Within DFT-r2SCAN, orthorhombic HfPd2Cu [Pmmn] is found to have a nearest neighbours (Hf–Pd) of 2.71 Å and a nearest neighbours (Pd–Cu) of 2.73 Å. Within r2SCAN+U, triclinic FrCoF6 [P-1] is found to have a nearest neighbours (Co–F) of 1.74 Å and a nearest neighbours (Fr–F) of 3.13 Å. Within DFT-r2SCAN, monoclinic Cu2RuO5 [C2/m] is found to have a nearest neighbours (Ru–O) of 1.75 Å and a nearest neighbours (Cu–O) of 1.90 Å. tetragonal CaAu2GaAl [P4/nmm] was studied in DFT-r2SCAN, where its nearest neighbours (Au–Ga) equals 2.53 Å, its nearest neighbours (Au–Al) equals 2.58 Å and its nearest neighbours (Ca–Ga) equals 3.30 Å. monoclinic SrRh3P2 [C2/m] was studied in DFT-r2SCAN, where its nearest neighbours (Rh–P) equals 2.28 Å and its nearest neighbours (Sr–P) equals 3.00 Å. CuNi2AsO6 [R3] was studied in r2SCAN+U, where its nearest neighbours (As–O) equals 1.80 Å, its nearest neighbours (Cu–O) equals 1.95 Å and its nearest neighbours (Ni–O) equals 1.99 Å. Within DFT-r2SCAN, monoclinic Cu2CdGeTe2S2 [C2] is found to have a nearest neighbours (Cu–S) of 2.29 Å, a nearest neighbours (Ge–S) of 2.30 Å, a nearest neighbours (Cd–S) of 2.58 Å and a nearest neighbours (Cu–Te) of 2.59 Å. Within DFT-r2SCAN, orthorhombic NbSn2 [Fddd] is found to have a nearest neighbours (Nb–Nb) of 2.85 Å and a nearest neighbours (Nb–Sn) of 2.87 Å. Within r2SCAN+rVV10, monoclinic K6AlP3 [P2_1/m] is found to have a nearest neighbours (Al–P) of 2.31 Å, a nearest neighbours (K–K) of 3.15 Å and a nearest neighbours (K–P) of 3.22 Å. Within DFT-r2SCAN, tetragonal HoFe2B2 [I4/mmm] is found to have a nearest neighbours (Fe–B) of 2.12 Å and a nearest neighbours (Ho–B) of 2.72 Å. Within r2SCAN+rVV10, CuHgSCl [Pmma] is found to have a nearest neighbours (Cu–S) of 2.23 Å, a nearest neighbours (Cu–Cl) of 2.31 Å and a nearest neighbours (Hg–S) of 2.38 Å. Hf3Rh2Pd2 [C2/m] was studied in DFT-r2SCAN, where its nearest neighbours (Hf–Rh) equals 2.67 Å and its nearest neighbours (Hf–Pd) equals 2.68 Å. TlIn2CrCl6 [P21/c] was studied in r2SCAN+U+rVV10, where its nearest neighbours (Cr–Cl) equals 2.36 Å, its nearest neighbours (In–Cl) equals 2.96 Å and its nearest neighbours (Tl–Cl) equals 3.11 Å. orthorhombic Cs4AgI3 [Cmmm] was studied in r2SCAN+rVV10, where its nearest neighbours (Cs–Ag) equals 3.78 Å and its nearest neighbours (Cs–I) equals 3.82 Å. Within DFT-r2SCAN, tetragonal Li6FeN4 [P4_2/nmc] is found to have a nearest neighbours (Fe–N) of 1.75 Å and a nearest neighbours (Li–N) of 1.97 Å. Within DFT-r2SCAN, hexagonal YbRu3B2 [P6/mmm] is found to have a nearest neighbours (Ru–B) of 2.17 Å and a nearest neighbours (Yb–Yb) of 2.98 Å.